| formula | space group | case | method | remark | result |
|---|---|---|---|---|---|
| trigonal Mg2Al2Se5 | P-3m1, #164 | - | ensemble Monte Carlo (on r²SCAN's valleys corrected by HSE06) | - | drift velocity of electrons at 100 kV/cm 1.34 10⁷ cm/s |
| Mg4Pt2GaSn | P-6m2 | +1% uniaxial strain along [1-100] | r2SCAN | - | lattice constant a 4.517 Å; lattice constant c 8.528 Å; density 7.507 g/cm³; mean distance to the nearest neighbour 2.677 Å; shortest distance from Pt to its first shell of neighbours 2.590 Å; longest distance from Pt to its first shell of neighbours 3.052 Å |
| V2CAs MAX phase | - | - | r2SCAN | - | volume 11.8 Å³/atom |
| triclinic KMnHP3O10 | P-1, #2 | - | HSE06 | - | sizes of the largest moments within atomic spheres (Mn) 3.37 μB |
| monoclinic RbPb2PuBr8 | P2/m, #10 | - | r²SCAN+rVV10 | - | electron density of states mass 7.6 m_e; effective density of conduction states at 300 K 5.2e+20 per cm³; distance to the next conduction band of its spin 0.00 eV; distance to the conduction bottom of the other spin 1.22 eV; hole density of states mass 13 m_e; effective density of valence states at 300 K 1.1e+21 per cm³ |
| In4P2AsSb | I-4 | - | GFN1-xTB (tight binding) | - | volume 28.6 Å³/atom |
| cubic Y4Ru7Ge6 | Im-3m, #229 | - | r2SCAN | metallic, and in good metals electrons carry most of the heat | bulk over shear modulus 1.82; longitudinal sound speed 5.56 km/s; transverse sound speed 3.13 km/s; mean sound speed 3.48 km/s; Debye temperature 403 K; minimum lattice thermal conductivity 0.99 W/(m K) |
| Gd3Co11B4 | P6/mmm | - | r2SCAN | - | mean Bader charge (Gd) 1.46 e; mean Bader charge (Co) -0.21 e; mean Bader charge (B) -0.51 e |